formula	space group	method	remark	mixing energy relative to SnGe and SnSi in the P-6m2 structure [meV atom⁻¹]
Ge1 Si3 Sn4	Cm	BEEF-vdW	doubtful: it includes the strain energy of another functional's geometry	5.106